Computed values

When CrMoPt8 in P4/m is calculated with DFT-PBEsol, the volume of the conventional unit cell (Z = 1) is 147.1 Å³ and the volume per atom is 14.71 Å³. When antifluorite GeMg2 is calculated with DFT-r2SCAN, the volume of the conventional unit cell is 258.2 Å³ and the number of atoms in the cell is 12. When Ga3AlN4 in C2/m is calculated with DFT (LDA), the volume of the conventional unit cell is 288.5 Å³ and the number of formula units Z is 4. When Al3C3Sc in P6_3/mmc is calculated with r²SCAN+rVV10, the volume of the conventional unit cell (14 atoms) is 161.1 Å³. When G-phase Al16Ni7Ti6 is calculated with DFT-PBE, the volume of the conventional unit cell is 1646 Å³ and the number of atoms in the cell is 116. We ran PET-MAD-S 1.6 (machine-learned potential) on GeSi3 in C2/m and found that its volume of the conventional unit cell is 332.1 Å³, its number of formula units Z is 4 and its volume per atom is 20.75 Å³. We ran DFT-r2SCAN on O6RuV2 in P2_1 and found that its volume of the conventional unit cell (18 atoms) is 180.2 Å³ and its volume per atom is 10.01 Å³. We ran AM05 on CsNa2Au3Bi2 in R-3m and found that its volume of the conventional unit cell (hexagonal axes) is 692.8 Å³, its number of formula units Z is 3 and its volume per atom is 28.87 Å³. When C15 Ir2Sc is calculated with DFT-r2SCAN, the volume of the conventional unit cell is 398.4 Å³ and the number of formula units Z is 8. When GeMo2Sb2Si in P-4m2 is calculated with PET-OMat-S (machine-learned potential), the volume of the conventional unit cell is 108.2 Å³, the number of atoms in the cell is 6 and the volume per atom is 18.03 Å³. We ran rev-vdW-DF2 on GeIrRu in P-62m and found that its volume of the conventional unit cell (9 atoms) is 134.1 Å³. When GaIr2Y2 in Immm is calculated with HISS, the volume of the conventional unit cell (10 atoms) is 199.6 Å³ and the volume per atom is 19.96 Å³. We ran DFT-PBE on β′-AgZn in Pm-3m and found that its volume of the conventional unit cell (Z = 1) is 32.64 Å³ and its volume per atom is 16.32 Å³. When famatinite Cu3S4Sb is calculated with HSE06+D3, the volume of the conventional unit cell is 300.3 Å³ and the number of formula units Z is 2. When Cl6Cs2Ir in Fm-3m is calculated with PET-OMat-S (machine-learned potential), the volume of the conventional unit cell is 1169 Å³, the number of atoms in the cell is 36 and the volume per atom is 32.47 Å³. When Au4CsLaO8 in I-4 is calculated with MACE-MPA-0+D3(BJ) (machine-learned potential), the volume of the conventional unit cell is 424.4 Å³, the number of formula units Z is 2 and the volume per atom is 15.16 Å³.